Computed values

- NaNCO (space group R3m): DFT-PBEsol average electron effective mass 0.65 m_e
- Na3K5S4 (space group P-43m): DFT-PBEsol average electron effective mass 0.33 m_e
- LiPN2 (space group I-42d), at 20 GPa: revPBE average electron effective mass 0.43 m_e
- Al4SbAs3 (space group P-43m): DFT (LDA) average electron effective mass 0.15 m_e
- FeRbSe2 (space group C2/c): r2SCAN+rVV10 average electron effective mass 4.56 m_e
- AlScN2 (space group P3m1), -4.5% biaxial strain in the (0001) plane: DFT-PBE (remark: doubtful) average electron effective mass 0.89 m_e
- HgPb5STe5 (space group Cm): GLLB-SC average electron effective mass 0.33 m_e
- Mg8SiGe3 (space group Pm-3m): DFT (r2SCAN) average electron effective mass 0.24 m_e